* Ca2Cd9Zn8 (R-3m): r²SCAN total spin moment 0.00 μB per formula unit
* Sr6Ni (No. 62): r²SCAN magnetic moment 0.52 μB per formula unit
* Ni6Be3Si2 (No. 166): r²SCAN net magnetic moment 0.00 μB/formula unit
* Ag2PtMoTe6 (No. 162): r²SCAN+rVV10 total spin moment per formula unit 0.00 μB